With DFT-r2SCAN, we obtain for KNa2Cd3P3 [No. 193] a net magnetic moment of 0.00 μB/atom.

Calculations on the (010) surface of Fe3CoPdNi [Amm2] (7.3 Å film) with rev-vdW-DF2 yield a net magnetic moment of 1.81 μB/atom.

With DFT-PBE, we obtain for Cr2CoP [No. 121] a net magnetic moment of 0.00 μB/atom.

With r²SCAN+rVV10, we obtain for n = 2 Ruddlesden–Popper Sr3Ti2O7 a net magnetic moment of 0.00 μB/atom.

Calculations on BaMg2P2 [No. 164] with r²SCAN+rVV10 yield a net magnetic moment of 0.00 μB/atom.

Calculations on the LaCoSi (100) surface [No. 129] (10.1 Å thin film) with DFT (LDA) yield a net magnetic moment of 0.00 μB/atom.

Calculations on La2Al3I12Cl3 [No. 155] with DFT-r2SCAN yield a net magnetic moment of 0.00 μB/atom.

With DFT-PBE, we obtain for Cs4BaMnTe4 [No. 82] a net magnetic moment of 0.00 μB/atom.

Calculations on YWO4 [No. 2] with r²SCANh yield a net magnetic moment of 0.00 μB/atom.

Calculations on ScGa3Al2 [No. 123] with DFT-r2SCAN yield a net magnetic moment of 0.00 μB/atom.

With DFT-r2SCAN, we obtain for Sr2Nb5O9 [No. 123] a net magnetic moment of 0.00 μB/atom.

Calculations on TiSi2O6 [No. 5] with r²SCANh yield a net magnetic moment of 0.00 μB/atom.

With DFT-r2SCAN, we obtain for Gd2Bi [No. 139] a net magnetic moment of 5.38 μB/atom.

Calculations on ZnAl2S4 [Fd-3m] with DFT-r2SCAN yield a net magnetic moment of 0.00 μB/atom.

Calculations on TaB [No. 141] with DFT-PBE yield a net magnetic moment of 0.00 μB/atom.

With DFT-r2SCAN, we obtain for Ni6SnSe2 [No. 107] (remark: the magnetic order is undecided) a net magnetic moment of 0.01 μB/atom.

With DFT-r2SCAN, we obtain for ZnMoO4 [No. 186] a net magnetic moment of 0.00 μB/atom.

Calculations on Rb2BrF [No. 166] with r²SCAN+rVV10 yield a net magnetic moment of 0.00 μB/atom.

With DFT-r2SCAN, we obtain for CsLiF2 [Ima2] a net magnetic moment of 0.00 μB/atom.

With DFT-r2SCAN, we obtain for Pb2O3 [No. 182] a net magnetic moment of 0.00 μB/atom.

Calculations on MnSiF6 [R-3] with PBE+U yield a net magnetic moment of 0.00 μB/atom.

Calculations on Li6Y3Si5 [No. 71] with DFT-PBE yield a net magnetic moment of 0.00 μB/atom.

With r²SCANh, we obtain for SrGaSiH [No. 156] a net magnetic moment of 0.00 μB/atom.

With r²SCAN+rVV10, we obtain for La4C2I5 [No. 71] a net magnetic moment of 0.00 μB/atom.

Calculations on Lu3N2 [No. 166] with DFT-r2SCAN yield a net magnetic moment of 0.13 μB/atom.

Calculations on MgPd2Sn2 [No. 156] with DFT-r2SCAN yield a net magnetic moment of 0.00 μB/atom.

Calculations on Pt2Pb3 [P63/mmc] with DFT-r2SCAN yield a net magnetic moment of 0.00 μB/atom.

With DFT-r2SCAN, we obtain for HoRhSi3 [I4mm] (remark: 4f moments left out) a net magnetic moment of 0.00 μB/atom.

With r²SCAN+U+rVV10, we obtain for Hg2MnBr6 [No. 162] a net magnetic moment of 0.00 μB/atom.

Calculations on AlCrCl6 [No. 146] with r²SCAN+U+rVV10 (remark: the magnetic order is undecided) yield a net magnetic moment of 0.38 μB/atom.

Calculations on zircon-type YAsO4 [No. 141] with r²SCAN+rVV10 yield a net magnetic moment of 0.00 μB/atom.

Calculations on Ti2H [No. 224] with DFT-r2SCAN yield a net magnetic moment of 0.00 μB/atom.